With WC, we obtain for InB2 (P6/mmm, No. 191) a density of states within about 0.2 eV of the Fermi level of 0.275 states/eV per atom and a mean Fermi velocity of 12.47 10⁵ m/s.